compound & space group & system & functional & remark & result \\
\hline
W3Re & Fm-3m & - & r2SCAN & - & bulk modulus 338 GPa \\
La6P3OS2 & C2/m & - & r2SCAN+rVV10 & - & first-neighbor distance r(La–O) 2.76 Å; first-neighbor distance r(La–P) 2.90 Å; first-neighbor distance r(La–S) 2.93 Å \\
GaPoBr & P21/c & point defect Ni_Ga & r2SCAN+rVV10 with HSE06 band edges & further charges may be stable & trap level Et − Ev (+/0) 0.16 eV; trap depth Ec − Et (+/0) 2.04 eV; trap level Et − Ev (0/-) 0.71 eV; trap depth Ec − Et (0/-) 1.48 eV; trap level Et − Ev (-/2-) 2.19 eV; trap depth Ec − Et (-/2-) 0.00 eV \\
I-43d Cu15Si4(100) on Fm-3m TaN(100), fit 2 & - & - & r2SCAN+rVV10 & - & interfacial work of separation 2.13 J m⁻²; minimum interfacial distance 1.97 Å; work function of the film minus that of the substrate 1.60 eV \\
CrSnSbO6 & P-31c & - & r2SCAN+U & - & cell volume per atom 11.1 A^3/atom \\
InGa3Te3Se & P3m1 & - & HSE06+D3 & - & min. optical phonon freq. at Γ (imag. as negative) 12.13 cm-1 \\
ordered CuTe0.25Se0.75 & Pmn21 & - & r2SCAN & - & resistivity × MFP, worst axis 16.5 ×10⁻¹⁶ Ω m² \\
ZrTi2Al2 & P4/mbm & - & r2SCAN & The state that began with all its spins parallel has moments of quite other sizes, and lies 37 meV per spin above this order in r2SCAN, which is far less than in the model. So its spins don't follow the model, and none of these values can be relied on & average on-site plus induced spin moment μs per Ti 1.59 μ_B \\
wurtzite cadmium(II) selenide & P63mc & point defect N_Se & HSE06 & - & trap level Et − Ev (0/-) 0.44 eV; trap depth Ec − Et (0/-) 1.15 eV \\
Ca3YNi8 & R3m & - & r2SCAN & - & minimum Ni–Ni interatomic distance 2.50 Å; first-neighbor distance r(Ca–Ni) 2.91 Å; first-neighbor distance r(Y–Ni) 2.93 Å \\
TiCuGa2 & P4/mmm & - & r2SCAN & - & number of 4p electrons per gallium atom in filled states 2.4; band center ε_4p − EF of occupied Ga states -3.72 eV \\
KAu2O4 & I41/a & - & HSE06 & - & computed energy gap for one spin direction 3.51 eV \\